Calculated properties

## CaYIn<sub>2</sub>Te<sub>4</sub> (space group P2/m, monoclinic)
r2SCAN+rVV10 results
DOS at E<sub>F</sub>: 0.45 per eV per atom

## wurtzite GaN (space group P6<sub>3</sub>mc, hexagonal), gallium self-interstitial neighboring substitutional aluminum on the gallium site
hybrid DFT (HSE06) results
remark: Al_Ga–Ga_i(+3) has rearranged away from the named sites; the host may rearrange around Al_Ga–Ga_i(+1)
(3+/+) CTL above the VBM: 2.24 eV
(3+/+) CTL below the CBM: 0.96 eV

## Cs<sub>3</sub>KCd<sub>2</sub>Sn<sub>2</sub> (space group Pm, monoclinic)
DFT (r2SCAN) results
per-atom electron population of the occupied Sn(5s) states: 1.7
mean energy of the filled tin 5s states measured from the valence band edge: -6.19 eV
per-atom electron population of the occupied Sn(5p) states: 3.9
mean energy of the filled tin 5p states measured from the valence band edge: -0.90 eV

## AgCuHgSiSe<sub>4</sub> (space group I-4, tetragonal)
r2SCAN+rVV10 results
E<sub>form</sub>: -0.3 eV per atom

## CuScSnS<sub>3</sub> (space group Pnma, orthorhombic)
r2SCAN shifted to the HSE06 gap results
refractive index n (λ → ∞): 2.84
electronic part of the relative permittivity (ε<sub>el</sub>): 8.08
refractive index at a wavelength of 589 nm: 3.17
optical birefringence (λ → ∞): 0.120
birefringence at 589 nm: 0.162
direct-transition absorption onset at α = 1 × 10⁴ cm⁻¹: 2.51 eV

## ZrTaONS<sub>2</sub> (space group P2<sub>1</sub>, monoclinic)
hybrid DFT (HSE06) results
calculated E<sub>g</sub> (direct): 3.24 eV
calculated band gap including spin-orbit coupling: 2.70 eV

## AuInSe<sub>2</sub> (space group R-3m, rhombohedral)
PET-OMAD-S (machine-learned potential) results
remark: without LO-TO splitting
highest optical phonon frequency at Γ: 256 1/cm

## RbNaTe (space group P4/nmm, tetragonal)
hybrid DFT (HSE06) results
calculated E<sub>g</sub> (direct): 2.85 eV
calculated band gap including spin-orbit coupling: 2.56 eV
calculated min. direct gap (incl. SOC): 2.60 eV